Computed values

| Compound | Symmetry | System | Method | Remark | Result | experiment |
|---|---|---|---|---|---|---|
| face-centered cubic elemental barium | - | - | revPBE | - | density of states N(E) averaged over approximately E<sub>F</sub> ± 0.2 eV 1.234 states/eV per atom; Fermi-surface average of v<sub>F</sub> 4.421 10⁵ m/s | - |
| Cu3 Ni3 Sn2 | Pm | - | revPBE | - | density of states N(E) averaged over approximately E<sub>F</sub> ± 0.2 eV 0.518 states/eV per atom | - |
| LiGa | Fd-3m | -2% biaxial strain in the (001) plane | DFT-PBE | doubtful | density of states N(E) averaged over approximately E<sub>F</sub> ± 0.2 eV 0.161 states/eV per atom | - |
| B2 AuLu | Pm-3m | - | WC+SOC | - | density of states N(E) averaged over approximately E<sub>F</sub> ± 0.2 eV 0.483 states/eV per atom; Fermi-surface average of v<sub>F</sub> 6.909 10⁵ m/s | - |
| MoRu3 | P-6m2 | - | DFT-PBEsol | - | density of states N(E) averaged over approximately E<sub>F</sub> ± 0.2 eV 0.947 states/eV per atom; Fermi-surface average of v<sub>F</sub> 4.687 10⁵ m/s; direction-averaged Drude plasma frequency 7.062 eV; ħω_p,ab 7.328 eV; bare c-axis plasma frequency ω<sub>p</sub>,c 6.498 eV; ρ<sub>0λ</sub> averaged over transport directions 5.534 10⁻¹⁶ Ω m² | - |
| Mo1 N2 W1 | P3m1 | - | DFT-PBEsol | - | density of states N(E) averaged over approximately E<sub>F</sub> ± 0.2 eV 0.671 states/eV per atom; Fermi-surface average of v<sub>F</sub> 3.563 10⁵ m/s | - |
| CuZnO2 | P-4m2 | +3% biaxial strain in the (001) plane, other dimensions held | DFT (LDA) | - | density of states N(E) averaged over approximately E<sub>F</sub> ± 0.2 eV 0.643 states/eV per atom; average in-plane stress (σ<sub>xx</sub> + σ<sub>yy</sub>)/2 (tensile > 0) 9.248 GPa | - |
| 211 MAX phase vanadium aluminium carbide | - | +2% [0001] uniaxial strain | DFT (LDA) | - | density of states N(E) averaged over approximately E<sub>F</sub> ± 0.2 eV 0.551 states/eV per atom; strain energy per atom 4.206 meV atom⁻¹; applied uniaxial stress (σ > 0 for tension) 5.760 GPa | - |
| Au | Fm-3m | - | DFT-PBE | - | density of states N(E) averaged over approximately E<sub>F</sub> ± 0.2 eV 0.291 states/eV per atom; Fermi-surface average of v<sub>F</sub> 13.27 10⁵ m/s; direction-averaged Drude plasma frequency 8.751 eV; ρ<sub>0λ</sub> averaged over transport directions 8.659 10⁻¹⁶ Ω m² | plasma energy = 8.89 eV (Drude fit to optical data) |
| half-Heusler MgCuSb | - | - | DFT-PBEsol | - | density of states N(E) averaged over approximately E<sub>F</sub> ± 0.2 eV 0.146 states/eV per atom; G<sub>H</sub> 40.47 GPa; E<sub>VRH</sub> 102.9 GPa; elastic modulus C<sub>11</sub> 116.5 GPa; elastic modulus C<sub>12</sub> 54.03 GPa; elastic modulus C<sub>44</sub> 48.13 GPa | - |
| Os1 Ti1 | Pm-3m | keeping the HfOs lattice | revTPSS | - | density of states N(E) averaged over approximately E<sub>F</sub> ± 0.2 eV 0.185 states/eV per atom; Fermi-surface average of v<sub>F</sub> 6.334 10⁵ m/s | - |
| Pt2Cu | P-3m1 | - | DFT-r2SCAN | - | density of states N(E) averaged over approximately E<sub>F</sub> ± 0.2 eV 0.918 states/eV per atom; Fermi-surface average of v<sub>F</sub> 4.899 10⁵ m/s | - |
| rock-salt boron monophosphide | - | - | DFT-PBE | - | density of states N(E) averaged over approximately E<sub>F</sub> ± 0.2 eV 0.373 states/eV per atom; Fermi-surface average of v<sub>F</sub> 10.97 10⁵ m/s | - |
| Hf1 N4 Zr3 | P-6m2 | - | DFT (LDA) | - | density of states N(E) averaged over approximately E<sub>F</sub> ± 0.2 eV 0.281 states/eV per atom | - |
| CsCl-type BePd | - | - | WC | - | density of states N(E) averaged over approximately E<sub>F</sub> ± 0.2 eV 0.402 states/eV per atom; Fermi-surface average of v<sub>F</sub> 6.028 10⁵ m/s | - |
| Ge1 Ti1 W1 | R3m | - | DFT-PBEsol | - | density of states N(E) averaged over approximately E<sub>F</sub> ± 0.2 eV 1.016 states/eV per atom; Fermi-surface average of v<sub>F</sub> 2.985 10⁵ m/s | - |